Simulation summary

Formula, Space group, Functional, Remark, Result
Cs₃Pb₂F₇ (cesium lead fluoride), "C2/c, no. 15", r²SCAN, -, magnetic moment per formula unit 0.00 μB
Ba(BF4)2, I4/m, r2SCAN+rVV10, -, magnetic moment 0.00 μB per formula unit
BeZn2P2, I41/amd, r²SCAN, -, net magnetic moment per f.u. 0.00 μ_B
CaYHf8C3N7, P2/m, r²SCAN, -, magnetic moment 0.00 μB/formula unit
Cu₃VS₄ (copper vanadium sulfide), "P-43m, no. 215", HSE06, -, total magnetic moment 0.00 μB per formula unit
CeIrGe₃ (cerium iridium germanide), "I4mm, no. 107", HSE06, other calculations of this phase find no net moment, total spin moment 0.98 μB/formula unit
Fe6CoNi, P4/mmm, r²SCAN, another spin order may be lower, total spin moment 19.04 μB per formula unit
Mn₂Sr₂SbAsF₂, "P4mm, no. 99", r²SCAN, -, net magnetic moment 0.00 μB/formula unit
Ni-Fe-Co-Pd compound Ni₄Fe₄CoPd₅, "Pm, no. 6", HSE06, another spin order may be lower, total magnetic moment per formula unit 20.02 μB
Cs₂KMnF₆ (cesium potassium manganese fluoride), "Fm-3m, no. 225", r2SCAN+D4, -, total spin moment per formula unit 4.0 μB
Sc-Zr-Ti-Cu compound Sc₂ZrTiCu₈, "I4/mmm, no. 139", PBEsol+SOC, another spin order may be lower, magnetic moment per formula unit 0.73 μB
Tl2FeSe2, C2/m, r2SCAN+rVV10, -, total spin moment 0.00 μB/formula unit
MnFe₃Co₄B₄ (manganese iron cobalt boride), "Amm2, no. 38", r²SCAN, another spin order may be lower, total magnetic moment 14.05 μB per formula unit
SrLu₂HfO₆ (strontium lutetium hafnium oxide), "R3, no. 146", r²SCAN, -, magnetic moment per formula unit 0.00 μB
K2HgSn, P63/mmc, r2SCAN+rVV10, -, net magnetic moment 0.00 μB/formula unit
WSn₃TeSe₄, "Pc, no. 7", HSE06+D3, -, total magnetic moment 0.00 μB per formula unit